Simulation summary

DFT-r2SCAN predicts that monoclinic Sc2OSe2 (No. 12) has a slope of E_g versus pressure of -43.9 meV/GPa, a computed dE_g/d ln V of 2.85 eV, a computed rate of change of the minimum vertical gap with the natural logarithm of volume of 1.55 eV and a bulk modulus −V(∂P/∂V) of 64.9 GPa.